First-principles data

Sr2Rh4AuSb3 (P-4m2, no. 115) was studied in DFT (r2SCAN), where its Sb 5p orbital occupancy per atom equals 3.6 and its normalized first moment of the occupied Sb 5p projected density of states about EF equals -3.72 eV.
Rb14Ba2O9 (P-3, no. 147) was studied in r2SCAN+rVV10, where its Rb 4p orbital occupancy per atom equals 6.0, its normalized first moment of the occupied Rb 4p projected density of states about the VBM equals -11.03 eV, its Ba 5p orbital occupancy per atom equals 5.9, its normalized first moment of the occupied Ba 5p projected density of states about the VBM equals -10.84 eV, its O 2p orbital occupancy per atom equals 5.4 and its normalized first moment of the occupied O 2p projected density of states about the VBM equals -0.50 eV.
Within DFT (r2SCAN), Bi2MgTiO6 (bismuth magnesium titanate) (R3, no. 146) is found to have an O 2p orbital occupancy per atom of 5.0 and a normalized first moment of the occupied O 2p projected density of states about the VBM of -2.46 eV.
Within DFT (r2SCAN), Zr5CP3 (P6_3/mcm, no. 193) is found to have a Zr 4d orbital occupancy per atom of 3.1, a normalized first moment of the occupied Zr 4d projected density of states about EF of -2.94 eV, a C 2p orbital occupancy per atom of 3.2, a normalized first moment of the occupied C 2p projected density of states about EF of -3.25 eV, a P 3p orbital occupancy per atom of 3.7 and a normalized first moment of the occupied P 3p projected density of states about EF of -4.32 eV.
Cr2ZrSbO8 (Cmmm, no. 65) was studied in r2SCAN+U, where its Cr 3d orbital occupancy per atom equals 4.0, its normalized first moment of the occupied Cr 3d projected density of states about EF equals -2.68 eV, its Zr 4d orbital occupancy per atom equals 1.7, its normalized first moment of the occupied Zr 4d projected density of states about EF equals -4.27 eV, its Sb 5s orbital occupancy per atom equals 0.7 and its normalized first moment of the occupied Sb 5s projected density of states about EF equals -9.00 eV.
Within DFT (r2SCAN), KH2AsO4 (I-42d) is found to have an As 4p orbital occupancy per atom of 1.2, a normalized first moment of the occupied As 4p projected density of states about the VBM of -4.05 eV, an O 2p orbital occupancy per atom of 5.0 and a normalized first moment of the occupied O 2p projected density of states about the VBM of -1.82 eV.
Rb2Mn3S4 (Ibam, no. 72) was studied in r2SCAN+rVV10, where its Rb 4p orbital occupancy per atom equals 6.0, its normalized first moment of the occupied Rb 4p projected density of states about the VBM equals -11.00 eV, its Mn 3d orbital occupancy per atom equals 5.4, its normalized first moment of the occupied Mn 3d projected density of states about the VBM equals -2.46 eV, its S 3p orbital occupancy per atom equals 5.1 and its normalized first moment of the occupied S 3p projected density of states about the VBM equals -2.78 eV.
Ca3Cu11 (Immm, no. 71) was studied in DFT (r2SCAN), where its Cu 3d orbital occupancy per atom equals 9.8 and its normalized first moment of the occupied Cu 3d projected density of states about EF equals -3.04 eV.
Within DFT (r2SCAN), Ca2Pd3Si2 (C2/m, no. 12) is found to have a Pd 4d orbital occupancy per atom of 9.4, a normalized first moment of the occupied Pd 4d projected density of states about EF of -3.54 eV, a Si 3p orbital occupancy per atom of 3.2 and a normalized first moment of the occupied Si 3p projected density of states about EF of -3.11 eV.
Within r2SCAN+U, RbNpO2(NO3)3 (R-3c, no. 167) is found to have a N 2p orbital occupancy per atom of 1.8, a normalized first moment of the occupied N 2p projected density of states about the VBM of -7.75 eV, an O 2p orbital occupancy per atom of 4.4 and a normalized first moment of the occupied O 2p projected density of states about the VBM of -3.04 eV.
Within DFT (r2SCAN), Dy3InC (Pm-3m) is found to have a Dy 5d orbital occupancy per atom of 1.9, an In 5s orbital occupancy per atom of 1.2, a normalized first moment of the occupied In 5s projected density of states about EF of -5.27 eV, an In 5p orbital occupancy per atom of 2.6, a normalized first moment of the occupied In 5p projected density of states about EF of -1.13 eV and a C 2p orbital occupancy per atom of 3.3.
Within r2SCAN+rVV10, ZnGa2Cl6 (C2/c, no. 15) is found to have a Zn 3d orbital occupancy per atom of 10, a normalized first moment of the occupied Zn 3d projected density of states about the VBM of -5.27 eV, a Ga 4s orbital occupancy per atom of 1.0, a normalized first moment of the occupied Ga 4s projected density of states about the VBM of -6.13 eV, a Ga 4p orbital occupancy per atom of 1.6 and a Cl 3p orbital occupancy per atom of 5.4.